Calculated properties

compound  space group  method  result
Tl2PdICl3  Amm2  r2SCAN+rVV10  volume of the unit cell (14 atoms) 440.6 Å³
CaMg5As4  P-3m1  PET-MAD-S 1.6 (machine-learned potential)  unit cell volume 222.2 Å³; number of atoms in the cell 10
SrMg2Ga2N4  Cm  r2SCAN  unit cell volume 230.9 Å³; number of atoms in the cell 18
BaIn2B2O7  Cmcm  SevenNet-l3i5 (machine-learned potential)  volume of the conventional unit cell 708.1 Å³; number of atoms in the cell 48; volume per atom 14.75 Å³
BeSi3As2  P-4m2  r2SCAN  unit-cell volume (12 atoms) 232.4 Å³
SnGe  F-43m  PBE  unit cell volume (8 atoms) 239.4 Å³; volume per atom 29.93 Å³
RbTe  Pbam  LDA  volume of the conventional unit cell 283.6 Å³; number of atoms in the cell 8
CuSeO4·5H2O  P-1  r2SCAN+U+rVV10  volume of the conventional unit cell 365.4 Å³; number of atoms in the cell 42
bismuth antimonide (BiSb)  P2/c  PET-MAD-S 1.6 (machine-learned potential)  unit cell volume 274.3 Å³; number of formula units Z 4
Zr2InC MAX phase  -  MACE-MPA-0 (machine-learned potential)  unit cell volume (8 atoms) 146.9 Å³
PdTeS  P21  r2SCAN+rVV10  unit cell volume 140.6 Å³; number of formula units Z 2
Sn2Ge3Se2TeS2  Cm  PBEsol  unit cell volume 487.6 Å³; number of atoms in the cell 20; volume per atom 24.38 Å³
LaYAgZn  P4mm  PET-MAD-S 1.6 (machine-learned potential)  volume of the conventional unit cell 100.0 Å³; number of formula units Z 1
BaHgS2  Pmc2_1  r2SCAN+rVV10  unit cell volume (Z = 4) 451.5 Å³
PbSn2ZnTe4  Pmm2  r2SCAN  cell volume V (Z = 1) 255.9 Å³; volume per atom 31.99 Å³
BaSeS  Cc  LDA  volume of the unit cell (Z = 4) 349.3 Å³
Pb2ZnSTe2  P3m1  MACE-MPA-0 (machine-learned potential)  cell volume (6 atoms) 214.8 Å³; volume per atom 35.80 Å³
Cs3Cd2PbF9  P-3m1  PW91  cell volume V 302.5 Å³; number of formula units Z 1
NaBiO2  Fdd2  r2SCAN+rVV10  conventional cell volume (32 atoms) 481.3 Å³
RbHoSe2  R-3m  r2SCAN+rVV10  unit cell volume (hexagonal axes) 358.0 Å³; number of atoms in the cell 12
InHfZr2N4  P2/m  r2SCAN  unit-cell volume 97.10 Å³; number of atoms in the cell 8
Ga4NAs3  Amm2  r2SCAN+D3(BJ)  unit cell volume 309.6 Å³; number of formula units Z 2
ZnCdNi4O8  F-43m  LDA  volume of the unit cell 555.5 Å³; number of formula units Z 4; volume per atom 9.919 Å³
La2ZnGa  P4/mmm  PBEsol  unit cell volume 101.2 Å³; number of formula units Z 1